revPBE+D3 run on fayalite (ferrous orthosilicate) (remark: D3 may have made this false) finished: unit-cell volume (Z = 4) = 305.2 Å³
r2SCAN meta-GGA run on CoNi3Be5 (P-31m) finished: cell volume = 153.9 Å³, number of atoms in the cell = 18
MACE-MPA-0 (machine-learned potential) run on cubic MnRuRhGe (F-43m) finished: unit-cell volume = 222.0 Å³, number of atoms in the cell = 16
r2SCAN+rVV10 run on tetragonal CaTeI (P4/nmm) finished: unit cell volume = 192.4 Å³, number of formula units Z = 2
DFT-LDA run on orthorhombic Ir2Pt (Immm) finished: unit cell volume (Z = 2) = 84.98 Å³, volume per atom = 14.16 Å³
r2SCANh run on Pb2TiO4 (Pnma) finished: cell volume V (Z = 4) = 495.3 Å³
optB88-vdW run on Rb2LuGaCl6 (R-3) finished: conventional cell volume (hexagonal axes, Z = 3) = 925.7 Å³
MACE-MPA-0+D3(BJ) (machine-learned potential) run on monoclinic Sr2HgO2Cl2 (C2/m) (remark: doubtful: it relaxed to a cell whose proportions differ from the given one's by over 8%) finished: unit cell volume (14 atoms) = 318.1 Å³, volume per atom = 22.72 Å³
SOGGA run on rhombohedral CdInAsS (R3m) finished: conventional cell volume (hexagonal axes, 12 atoms) = 315.7 Å³
r2SCAN+D4 run on triclinic CdAlCl4 (P-1) finished: unit cell volume (Z = 2) = 329.6 Å³
r2SCAN-L run on tetragonal Sc3CuAl2 (P4/mmm) finished: volume of the conventional unit cell = 110.5 Å³, number of formula units Z = 1
PET-OMat-S (machine-learned potential) run on monoclinic Ti2TaNbCu8 (C2/m) finished: unit cell volume = 325.3 Å³, number of formula units Z = 2
r2SCAN meta-GGA run on tetragonal CsLiCl2 (P4/nmm) finished: unit cell volume = 226.9 Å³, number of formula units Z = 2, volume per atom = 28.37 Å³
rigid-ion Morse (force field) run on MgAl2O4 (Cmcm) finished: volume of the conventional unit cell (28 atoms) = 238.2 Å³
PBE+D3(BJ) run on AlInGa2S6 (R3) finished: unit cell volume (hexagonal axes) = 563.8 Å³, number of formula units Z = 3, volume per atom = 18.79 Å³
DFT (PBE) run on cubic NiCu2 (Fm-3m) finished: volume of the conventional unit cell (Z = 4) = 165.8 Å³, volume per atom = 13.82 Å³
SevenNet-0 (machine-learned potential) run on rhombohedral MgZn4Te5 (R-3m) finished: cell volume V (hexagonal axes) = 737.8 Å³, number of formula units Z = 3, volume per atom = 24.59 Å³
DFT (PBEsol) run on BaSr3Sn2O8 (Cm) finished: cell volume V = 425.6 Å³, number of formula units Z = 2
DFT (PBEsol) run on Li2Ba3Zr(PO4)4 (P-3) finished: cell volume V = 369.2 Å³, number of atoms in the cell = 26
PBE+D3(BJ) run on trigonal TaNb3S8 (P3m1) finished: volume of the conventional unit cell = 219.2 Å³, number of formula units Z = 1, volume per atom = 18.26 Å³
DFT (PBE) run on orthorhombic Zr4PdZn (Cmmm) finished: volume of the unit cell = 245.0 Å³, number of formula units Z = 2, volume per atom = 20.42 Å³
DFT (PBEsol) run on orthorhombic MgVPBr (Pmm2) finished: unit cell volume = 97.08 Å³, number of atoms in the cell = 4, volume per atom = 24.27 Å³
DFT-LDA run on rhombohedral Au2In2SnSb (R3m) finished: cell volume V (hexagonal axes, 18 atoms) = 432.9 Å³
MS-PBEl run on Mg4GaSn5 (P4/mmm) finished: volume of the unit cell = 234.9 Å³, number of atoms in the cell = 10
r2SCAN meta-GGA run on monoclinic Ba3Pt2Sn4 (C2/m) finished: unit cell volume (18 atoms) = 579.1 Å³
r2SCAN meta-GGA run on tetragonal PbHg2MgTe4 (I-4) finished: conventional cell volume (Z = 2) = 608.0 Å³, volume per atom = 38.00 Å³
DFT (PBEsol) run on monoclinic PdNi2 (C2/c) finished: volume of the conventional unit cell = 142.8 Å³, number of formula units Z = 4, volume per atom = 11.90 Å³
PET-OMat-S (machine-learned potential) run on TiTaNb2Rh4 (Amm2) finished: unit cell volume = 253.0 Å³, number of atoms in the cell = 16, volume per atom = 15.81 Å³
DFT-LDA run on tetragonal RbLaSn2O6 (I-42m) finished: cell volume V = 261.4 Å³, number of formula units Z = 2, volume per atom = 13.07 Å³
PET-MAD-S 1.6 (machine-learned potential) run on rhombohedral Ag2ZrCl6 (R-3) finished: unit-cell volume (hexagonal axes, 27 atoms) = 688.7 Å³
r2SCAN+rVV10 run on trigonal LuAlTeO6 (P312) finished: unit cell volume (9 atoms) = 102.8 Å³
r2SCAN meta-GGA run on Cr2MnFeP4 (Cc) finished: cell volume = 400.0 Å³, number of formula units Z = 4